Calculated properties

According to DFT (r2SCAN), a lutetium pyrogermanate(110) slab in C2/m has a surface IP of 7.10 eV.